First-principles data

Compound, Symmetry, Case, Method, Remark, Result, measured
orthorhombic Sr-Mg-Sn compound SrMgSn (010), Pnma, d_slab = 4.9 Å, GGA-PBEsol, -, vacuum work function 2.98 eV, -
rhombohedral N2 O6 Zn1, R3, -, r2SCAN+rVV10, -, layer height h from lowest to highest nucleus 2.59 Å; lattice strain on going from bulk to free-standing monolayer 0.2 %; interlayer d-spacing of the bulk 5.20 Å; distance of closest approach between atoms of different layers 2.95 Å, -
tetragonal strontium rhodium germanide SrRhGe3, I4mm, -, r²SCAN, -, room-temperature resistivity 28.0 μΩ·cm, -
ScAu8Ga2, C2/m, -, r²SCAN, -, plasma frequency 3.99 eV; root-mean-square Fermi velocity 7.62 ×10⁵ m/s; interconnect figure of merit ρλ 25.4 ×10⁻¹⁶ Ω m²; lowest free-carrier plasma energy 3.26 eV; highest plasma frequency ω_p in any direction 4.60 eV; ρλ product along the best axis 19.9 ×10⁻¹⁶ Ω m², -
orthorhombic copper indium sulfide CuInS2 (010), Pna21, "outermost layer S, subsurface CuIn", r²SCAN, -, surface formation energy 0.48 J m-2, -
monoclinic Ca3 Ge2 P4, P21/c, "O substituting for P, Wyckoff 4e, x = 0.0, y = 0.56, z = 0.75", r2SCAN with HSE06 band edges, -, E(+1/-1) - E_VBM 0.82 eV; E_CBM - E(+1/-1) 0.56 eV, -
α-cristobalite SiO2, P41212, -, G0W0+BSE, -, binding energy E_b of the lowest-energy direct exciton 1.293 eV; n_BSE(589 nm) 1.482, "refractive index = 1.487 (low-cristobalite, at 589 nm, 298 K, synthetic, mean index, white light, immersion); SiO2 (α-quartz, P3121): exciton binding energy = 0.6 eV (single crystal, approximate, absorption edge minus first exciton peak)"
cubic Ti-Cu-Zn compound TiCu4Zn, F-43m, -, r²SCAN, -, Ti-site V_zz 0.00 ×10²¹ V/m²; Cu-site V_zz -5.96 ×10²¹ V/m²; asymmetry parameter of the electric field gradient at Cu 0.00; size of the Cu NMR quadrupolar coupling C_Q 31.7 MHz; highest Cu NQR frequency 15.9 MHz; Zn-site V_zz 0.00 ×10²¹ V/m², -
tetragonal Ge1 Ni14 Si1, P4/mmm, -, r²SCAN, -, magnetization 0.52 T; spin polarization at E_F -76 %, -
monoclinic mercury zinc telluride HgZn2Te3, Cc, "vacancy on the Te sublattice, Wyckoff site 4a, x = 0.14, y = 0.09, z = 0.39", r2SCAN+rVV10 with HSE06 band edges, -, E(+2/0) - E_VBM 0.34 eV; E_CBM - E(+2/0) 1.10 eV; E(0/-2) - E_VBM 0.85 eV; E_CBM - E(0/-2) 0.59 eV, -
orthorhombic Er2 Po1 S2, Immm, -, HSE, 4f levels left out, calculated E_g (direct) 2.45 eV; calculated fundamental gap including spin–orbit effects 1.77 eV; calculated direct band gap with SOC 2.24 eV, -
tetragonal Ta-V-Ru compound TaVRu, P4/nmm, -, r²SCAN, -, Ta 5d contribution to N(E_F) in states per eV per Ta atom 0.28; V 3d contribution to N(E_F) in states per eV per V atom 0.90; Ru 4d contribution to N(E_F) in states per eV per Ru atom 0.35, -
orthorhombic Cl1 La1 O3 Te1, Pnma, -, r²SCAN, -, La-site V_zz -12.1 ×10²¹ V/m²; asymmetry parameter of the electric field gradient at La 0.53; size of the La NMR quadrupolar coupling C_Q 60.1 MHz; highest La NQR frequency 12.5 MHz; Te-site V_zz -46.0 ×10²¹ V/m²; asymmetry parameter of the electric field gradient at Te 0.26, -
orthorhombic Ge1 O1 Se2 Sr1, P212121, CB electrons, r2SCAN+SOC, -, Seebeck coefficient S at T = 600 K and doping concentration 1e+18 cm⁻³ -466 μV/K; Seebeck coefficient S at T = 600 K and doping concentration 1e+19 cm⁻³ -273 μV/K; Seebeck coefficient S at T = 600 K and doping concentration 1e+20 cm⁻³ -118 μV/K; Seebeck coefficient S at T = 600 K and doping concentration 1e+21 cm⁻³ -79 μV/K, -
film of cubic YP (100) on cubic AgCl (100), -, -, r2SCAN+rVV10 with HSE06 band edges, this method failed a lab check: a barrier's change between two metals on one substrate, n-type Schottky barrier height 0.159 eV; p-type Schottky barrier height 2.20 eV, -
orthorhombic Ti-Pd-Cu compound Ti6Pd5Cu, Immm, -, r²SCAN, -, net magnetization 0.00 Bohr magnetons per atom, -
MnP-type IrSi, -, "ε_[010] = +4.5%, uniaxial", N12-SX, -, calculated band-gap energy 0.00 eV, -
CuGaSnSe4, I-4, -, r2SCAN+SOC, "The undoped crystal's own electrons and holes change the coefficient by 10 μV/K or more up to 10¹⁹ per cm³ at 900 K, and the second set's often at heavier doping and lower temperature too. Those values hang on the gap, and on giving electrons and holes the same relaxation time. r2SCAN usually makes a gap too narrow. HSE06 gives these bands a gap of 1.31 eV", intrinsic S_aa(600 K) -439 μV/K; intrinsic S_aa(900 K) -295 μV/K; Seebeck coefficient along c at zero doping and T = 600 K -332 μV/K; Seebeck coefficient along c at zero doping and T = 900 K -155 μV/K, -
trigonal thulium cadmium indium chloride TmCdInCl6, P-31c, -, r2SCAN+rVV10, 4f levels left out, energy above the convex hull 29 meV/atom; ρ 3.80 g cm⁻³, -
"amorphous silicon aluminum yttrium magnesium oxynitride (Al/(Si+Al+Y+Mg) = 0.25, Y/(Si+Al+Y+Mg) = 0.11, Mg/(Si+Al+Y+Mg) = 0.1, N/(N+O) = 0.06)", -, -, a learned potential, -, mass density 2.844 g cm⁻³; number density (ρ_N) 75.400 atoms/nm³; mean cation co-ordination number 4.421, -
TiSi2 (010) [Cmcm] on tetragonal Pb2ZrTiO6 (110) [perovskite (100)], -, -, r2SCAN+rVV10, this method failed a lab check: work of separation, work of separation 1.79 J m-2, -
monoclinic C6NH6Br3, P21/m, -2% (001) biaxial strain, r2SCAN+D3(BJ), -, distance from hydrogen to the furthest atom in its first coordination sphere 1.084 Å, -
tetragonal Ba4 C2 Cu1 Na1 O10, I-42m, mobile holes (h⁺), HSE06+SOC, -, Seebeck coefficient S at T = 900 K and doping concentration 1e+18 cm⁻³ 732 μV/K; Seebeck coefficient S at T = 900 K and doping concentration 1e+19 cm⁻³ 534 μV/K; Seebeck coefficient S at T = 900 K and doping concentration 1e+20 cm⁻³ 336 μV/K; Seebeck coefficient S at T = 900 K and doping concentration 1e+21 cm⁻³ 150 μV/K, -
CuMgIn4S8, R3m, -, r²SCAN, -, net magnetization 0.07 Bohr magnetons per atom, -
Cu4Zn3Ga2, R-3m, -, r²SCAN, -, number of electrons in occupied 3d states per Cu atom 9.8; normalized first moment of the occupied Cu 3d projected density of states about E_F -3.65 eV; number of electrons in occupied 3d states per Zn atom 10; normalized first moment of the occupied Zn 3d projected density of states about E_F -7.78 eV; number of electrons in occupied 4s states per Ga atom 1.3; normalized first moment of the occupied Ga 4s projected density of states about E_F -6.78 eV, -
monoclinic Hf-Ir-Zn compound HfIrZn11, C2/m, -, r²SCAN, -, hyperbolic spectral bandwidth Δ(ħω) 0.00 eV; average interband ε₂ between 800 and 2500 nm 51, -
orthorhombic Ba-Rh compound Ba2Rh3, Fdd2, -, r²SCAN, -, net magnetization 0.09 Bohr magnetons per atom, -
hexagonal Ba-Pt compound BaPt5, P6/mmm, -, PBEsol+SOC, -, a-axis resistivity at room temperature 30 μΩ·cm; resistivity parallel to c at room temperature 21 μΩ·cm, -
tetragonal Ba-Pd-Au-Ga compound Ba2Pd3AuGa4, P-4m2, -, r²SCAN, -, ρλ along the worst axis 36.1 ×10⁻¹⁶ Ω m², -
monoclinic Y-Ni-Zn compound Y2Ni2Zn3, C2/m, -, r²SCAN, -, "CIELAB lightness 78; CIE 1976 a* coordinate 2; b* (CIELAB color) 1; CIE 1976 a,b chroma 2", -
triclinic Bi6 O18 Te1 Ti3, P1, -, r²SCAN, -, Te-site V_zz -5.00 ×10²¹ V/m²; asymmetry parameter of the electric field gradient at Te 0.32, -
La3CuZn2CdSi2, Amm2, on the lattice of Sc3CuZn2CdSi2, r²SCAN, -, electronic density of states near the Fermi level (within about 0.2 eV) 0.494 states/eV per atom, -